BaLaAuSe2S (Cmcm) was studied in r2SCAN+rVV10, where its hole effective mass along [100] equals 0.36 m_e, its b-axis hole effective mass equals 0.96 m_e and its hole effective mass along [001] equals 1.5 m_e.
Within LDA, ZnSiAs2 (No. 160) is found to have a computed band-gap energy of 0.0 eV. In the lab, ZnSiAs2 (chalcopyrite, I-42d) shows a band gap of 1.7 eV (300 K, direct).
A neutral Cd vacancy in CdHgZn2Te4 (Amm2) (32-atom cell) was studied in WC (remark: doubtful: the moment doesn't fit the electron count, so bands are partly filled on this k-mesh), where its M_tot per cell equals 0.849 μB and its max. atomic spin moment m_s equals 0.150 μB.
Within r2SCAN+rVV10, KNaIrCl6 (No. 163) is found to have an electron effective mass m* of 11.00 m_e.
Within r2SCAN+rVV10, a-Nb0.73La0.2Si0.07O2.27 (remark: a learned potential made the glass) is found to have a minimum thermal conductivity κ_min at 300 K from the Cahill model of 0.79 W/(m K), a Cahill-Pohl minimum thermal conductivity at high temperature of 0.86 W/(m K), a longitudinal acoustic (LA) sound velocity v_LA of 4.42 km/s and a transverse acoustic velocity of 2.36 km/s.
Within r²SCAN, Cu2Ta3S6 (Cmc21) is found to have a cell volume per atom of 17 Å^3/atom.
Within r2SCAN+rVV10, Ba13Sn8Si6P22 (No. 121) is found to have an E_f of -0.9 eV per atom.
Within Boltzmann equation in r2SCAN+rVV10, K3AuSn4 (Pmmn) is found to have a proportion of κ_L due to wave-like phonon tunnelling at 300 K (Boltzmann equation, r2SCAN) of 11.54 %, a r2SCAN Boltzmann-transport lattice thermal conductivity anisotropy (highest/lowest direction) at 300 K of 2.64, a lowest directional κ_L at 300 K (r2SCAN, phonon BTE) of 0.46 W/(m K), a mean relative phonon linewidth at 300 K (dispersion-corrected r2SCAN) of 5.0 % and an average κ_L at 300 K (BTE, r2SCAN) of 0.72 W/(m K).